potassium tetrafluoropalladate(II) (P4/mmm), Vac_Pd^{0}, 28-site supercell, all Δμ = 0 relative to the elemental phases
functional: HSE06
remark: doubtful: it includes the strain energy of another functional's geometry
E_f: 5.57 eV

TaNbW2S8 (P3m1), Li_i^{0}, 36-site supercell, all Δμ = 0 relative to the elemental phases
functional: HSE06
remark: doubtful: it includes the strain energy of another functional's geometry
E_f: -1.06 eV

BaInTeO6 (P312), Ba_i^{0}, 27-site supercell, all Δμ = 0 relative to the elemental phases
functional: HSE06
remark: doubtful: it includes the strain energy of another functional's geometry
E_f: -8.38 eV

BaLa2O4 (Pnma), Vac_O^{0}, Wyckoff 4c, x = 0.37, y = 0.25, z = 0.52, oxygen-rich
functional: r2SCAN
E_f: 6.70 eV

Ir5Sn7 (I4mm), Vac_Ir^{0}, Wyckoff position 8d at (0.24, 0, 0.32), in the Ir-rich limit
functional: r2SCAN
E_f: 1.20 eV

BC8 silicon, O_i^{0}, 32-site supercell, all Δμ = 0 relative to the elemental phases
functional: MACE-MPA-0 (machine-learned potential)
E_f: -2.71 eV

Cu2MgSiTe4 (I-42m), Vac_Cu^{0}, at the Cu-rich extreme
functional: r²SCAN+rVV10
E_f: 0.17 eV

CaScSe2 (P4/nmm), Sc_Se^{0} (next to 1 Ca and 5 Sc), 32-site supercell, all Δμ = 0 relative to the elemental phases
functional: PET-OMAD-S (machine-learned potential)
E_f: 6.15 eV

potassium dithiomolybdate (C2/c), Vac_O^{0}, 28-site supercell, all Δμ = 0 relative to the elemental phases
functional: AM05
remark: doubtful: it includes the strain energy of another functional's geometry
E_f: 4.51 eV

Ba5In4Te4S7 (Imm2), Vac_Ba^{0}, 2a site (0, 0, 0), Ba-rich conditions
functional: r²SCAN+rVV10
E_f: 7.00 eV

BaPt4Al6 (P-6m2), Al_i^{0}, 33-site supercell, all Δμ = 0 relative to the elemental phases
functional: PBEsol
E_f: 2.54 eV

TiMnIr2Co2Al2 (P-4m2), Co_Ti^{0}, 32-site supercell, all Δμ = 0 relative to the elemental phases
functional: SCAN+rVV10
remark: doubtful: it includes the strain energy of another functional's geometry
E_f: 2.45 eV

La4NS3Cl3 (P6_3mc), Vac_S^{0}, at the S-rich extreme
functional: r2SCAN
E_f: 4.68 eV

hexagonal boron nitride, Vac_N^{0}, at the N-rich extreme
functional: r²SCAN+rVV10
E_f: 8.26 eV

Y3Ni13B2 (P6/mmm), Vac_Y^{0}, 1a site (0, 0, 0), Y-rich conditions
functional: r2SCAN
E_f: 3.83 eV

Ni6AgS8 (R-3), S_i^{0}, 30-site supercell, all Δμ = 0 relative to the elemental phases
functional: r2SCAN
E_f: 1.53 eV

CaCu2O3 (Pmmn), Vac_Cu^{0}, at the Cu-rich extreme
functional: r2SCAN
E_f: 1.82 eV

V2O3 (Iba2), neutral V vacancy, site 8c at 0.22 0.25 0.03, V-rich
functional: r²SCAN+U
E_f: 4.09 eV

Y5Ge3 (P6_3/mcm), Vac_Ge^{0}, at the Ge-rich extreme
functional: r2SCAN
E_f: 3.72 eV

TiPd4Al3 (R-3m), Vac_Al^{0} (site 2 of 2), 32-site supercell, all Δμ = 0 relative to the elemental phases
functional: r²SCAN+SOC
remark: doubtful: it includes the strain energy of another functional's geometry
E_f: 2.08 eV

Ca3Ga3TaSi2O14 (P321), neutral Ga vacancy, Ga-rich
functional: r2SCAN
E_f: 9.69 eV

Cs3Na3As2 (R-3m), Li_i^{0}, 32-site supercell, all Δμ = 0 relative to the elemental phases
functional: PET-OMat-S (machine-learned potential)
E_f: -0.22 eV

Sc6AlN7 (C2/m), Vac_N^{0} (site 3 of 4), 42-site supercell, all Δμ = 0 relative to the elemental phases
functional: PET-OMAD-S+D3(BJ) (machine-learned potential)
E_f: 4.25 eV

Zr2Ir3PtSi4 (P-4m2), Pt_Ir^{0} (5-fold site), 30-site supercell, all Δμ = 0 relative to the elemental phases
functional: HSE06
remark: doubtful: it includes the strain energy of another functional's geometry
E_f: -0.11 eV

Sc2GeSe (R-3m), Vac_Se^{0}, 28-site supercell, all Δμ = 0 relative to the elemental phases
functional: HSE06
remark: doubtful: it includes the strain energy of another functional's geometry
E_f: 4.58 eV

InAl3As3Sb (R3m), As_Sb^{0}, 32-site supercell, all Δμ = 0 relative to the elemental phases
functional: HSE06
remark: doubtful: it includes the strain energy of another functional's geometry
E_f: -0.76 eV

ScCo (Pm-3m), Vac_Sc^{0}, at the Sc-rich extreme
functional: r2SCAN
remark: ends as Co on Sc's site beside a vacancy of Co
E_f: 3.10 eV

HfPd6In (P4/mmm), neutral In vacancy, 32-atom cell, from the pure elements
functional: PBEsol+SOC
E_f: 3.73 eV

YPd2Ga (Pnma), neutral Ga vacancy, Ga-rich
functional: r2SCAN
E_f: 2.04 eV

BaSrMg4 (F-43m), Vac_Sr^{0}, 24-site supercell, all Δμ = 0 relative to the elemental phases
functional: rMS-RPBEl
remark: doubtful: it includes the strain energy of another functional's geometry
E_f: 1.55 eV

GeSi3 (P-4m2), neutral Si vacancy, site 2g at 0 0.5 0.25, Si-rich
functional: r2SCAN
E_f: 3.66 eV

BeZnTe2 (Cm), Vac_Zn^{0} (site 1 of 2), 32-site supercell, all Δμ = 0 relative to the elemental phases
functional: HSE06
remark: doubtful: it includes the strain energy of another functional's geometry
E_f: 3.20 eV